tetragonal NaLa₅Se₈ (#82); r2SCAN+rVV10; NN La–Se separation: 3.01 Å; NN Na–Se separation: 3.04 Å
tetragonal CuGaCl₄ (#112); DFT (r2SCAN); NN Ga–Cl separation: 2.20 Å; NN Cu–Cl separation: 2.32 Å
amorphous Sn43In33Ga24 oxide; r2SCAN+rVV10 (remark: a learned potential made the glass; this method failed its lab check; its conductivities tend to be low); AF thermal conductivity at 600 K: 0.937 W/(m K)
I-42d CuInSe2(101) on I-42d CuGaSe2(101), fit 2; r2SCAN+rVV10 with HSE06 band edges (remark: not checked against measurements); valence band offset (CuInSe₂ relative to CuGaSe₂): 0.03 eV; conduction band offset (CuInSe₂ relative to CuGaSe₂): -0.59 eV
K2SnF6 (P-3m1); DFT (r2SCAN); electron mass m* in the basal (ab) plane: 0.69 m_0; conduction-band effective mass along c: 0.77 m_0
tetragonal Y₂O₂Se (#139); DFT (r2SCAN); energy separation between the two highest valence bands: 0.65 eV
trigonal LaGaSn (#156); DFT (r2SCAN); reflectivity at 450 nm: 50 %; reflectivity at 550 nm: 48 %; reflectivity at 633 nm: 49 %; reflectivity at 650 nm: 48 %
monoclinic NbIr (#10); BEEF-vdW; optical reflectivity at a wavelength of 589 nm: 57.32 %; RI at 589 nm: 3.794; extinction coefficient at 589 nm: 3.546; RI at 193 nm: 1.172; extinction coefficient at 193 nm: 2.819
tetragonal MnPdCuAu (#119); r2SCAN + spin-orbit coupling; orbital magnetic moment of copper with spins along c: 0.007 μB; local orbital moment on Cu for spin quantisation along the a axis: 0.011 μB
(110)-oriented monoclinic SrCoF₅ surface (#15), terminated by F over F and Sr, from the bulk band edges; hybrid DFT (HSE06); conduction band minimum below the vacuum level: 5.35 eV
trigonal SrMnIrO₆ (#149); r2SCAN+U; G-modulus: 47.2 GPa; Young's modulus (Y): 124 GPa; Poisson ratio: 0.31; ρ_calc: 5.96 g/cm^3; bulk modulus under hydrostatic loading: 100 GPa; A^U: 0.90
SrSnTeO6 (P-31c); DFT (r2SCAN); energy above the convex hull: 0.0 meV atom⁻¹; atomization energy per atom: 4.67 eV/atom; ρ_calc: 5.43 g/cm^3; E_form (SOC): -1.950 eV/atom
rhombohedral RbPrSe₂(101̄4) on orthorhombic DyCl₃(010), lattice match 2; r2SCAN+rVV10; interface separation energy: 0.207 J m-2; shortest film–substrate distance: 3.21 Å; interface dipole: 0.204 eV
orthorhombic Zr₃Rh₄Cu (#47); DFT (r2SCAN) (remark: metallic, and in good metals electrons carry most of the heat); K/G: 2.88; longitudinal wave speed c_L: 5.34 km s⁻¹; v_t: 2.60 km s⁻¹; v_m: 2.92 km s⁻¹; characteristic Debye temperature Θ: 343 K; minimum lattice thermal conductivity κ_min: 0.91 W/(m K)
tetragonal CSe₂ (#136), at 1.5 GPa; HLE17 (remark: doubtful); hole effective mass (harmonic mean over directions): 0.825 m_0
CuAu-ordered GaAs₀.₅P₀.₅ (#115); HSE06 + spin-orbit coupling; ratio of electrical conductivity to relaxation time at 900 K without doping: 7.7e-05 ×10¹⁸ per Ω m s
orthorhombic Sr₂Cu₅Si₃ (#72); DFT (r2SCAN); spectral width of the indefinite-permittivity range: 0.00 eV; average imaginary part of the interband relative permittivity (800–2500 nm): 44
cubic MgIrAgAl (#216), on the lattice of MgIrRhAl; DFT (PBEsol); bulk resistivity at room temperature: 4.2 uOhm cm
(110)-oriented monoclinic PtNiZn₃ surface (#15), 8.2 Å film; DFT (r2SCAN); average nearest-neighbor distance: 2.494 Å; extent of the slab's atomic coordinates along the surface normal: 7.636 Å; minimum distance between any two atoms: 2.436 Å
face-centered cubic Pd; DFT (r2SCAN); Pd 4d projected DOS at the Fermi level (states/eV per Pd atom): 1.30
tetragonal Sn(101) on cubic HoAs(100), lattice match 2; r2SCAN+rVV10; interface separation energy: 0.889 J m-2; shortest film–substrate distance: 2.70 Å; work function of Sn minus that of HoAs: 0.289 eV
tetragonal MgNbGa₂ (#123); MACE-MPA-0 (machine-learned potential); lowest zone-center optical phonon frequency (negative if imaginary): 128.5 cm-1
zincblende GaSb, -2% biaxial strain in the (001) plane; DFT (r2SCAN); energy difference ΔE with respect to the unstrained lattice: 6.970 meV atom⁻¹; half-trace of the in-plane stress tensor (compression negative): -1.992 GPa
NiPTe (Pbcn); r2SCAN+rVV10; average Bader volume of Ni: 13.4 Å^3; average Bader volume of P: 17.0 Å^3; average Bader volume of Te: 26.1 Å^3
orthorhombic Ba₃BPS₇ (#62); r2SCAN+rVV10 shifted to the HSE06 gap; index of refraction along a at a wavelength of 589 nm: 2.18; index of refraction along b at a wavelength of 589 nm: 2.29; index of refraction for c-polarized light (589 nm): 2.29
Pd2SiS4 (P4/nmm); rev-vdW-DF2; heat of formation: -0.47 eV/atom
cubic In₅Se₈ (#216); r2SCAN+rVV10; plasma energy ħω_p: 1.47 eV; v_F,rms: 1.60 ×10⁵ m/s; product of electrical resistivity ρ and carrier mean free path λ: 39.4 ×10⁻¹⁶ Ω m²; current spin polarization: -32 %
orthorhombic ZnTe (#59), In(Zn) (site 1 of 2), 1 in 12; TM (remark: doubtful: it includes the strain energy of another functional's geometry); ΔE_sub: 1.00 eV
orthorhombic ordered Ba₀.₅Ca₀.₅ZrO₃ (#65); r2SCAN shifted to the HSE06 gap; photon energy hν at the 1 per micron onset of direct absorption: 5.12 eV; calculated offset of the absorption onset above the band gap: 0.46 eV; photon energy hν at the 10 per micron onset of direct absorption: 5.61 eV; linear absorption coefficient (direct transitions, 589 nm): 0.00 per μm; ideal solar cell efficiency for a 0.5 μm thick absorber with direct absorption only: 0.0 %
orthorhombic GeB₄O₇ (#31), at 600 K; DFT (r2SCAN); lattice thermal conductivity κ_L of an individual 100 nm crystallite along the a axis: 4.4 W/(m K); single-grain lattice thermal conductivity κ_l (b axis, 100 nm grain): 6.0 W/(m K); c-axis lattice thermal conductivity of a single 100 nm grain: 5.7 W/(m K)
monoclinic Sr₂AuGe (#11); DFT (r2SCAN); absorption cross section per particle volume (C_abs/V) for a small sphere immersed in water, 400 to 700 nm: 25 μm²/μm³; absorption cross section per particle volume (C_abs/V) for a small sphere immersed in water, 700 to 1350 nm: 5.1 μm²/μm³
orthorhombic La₆MgAg₅ (#71); DFT (r2SCAN); spectral width of the indefinite-permittivity range: 0.00 eV; average imaginary part of the interband relative permittivity (800–2500 nm): 29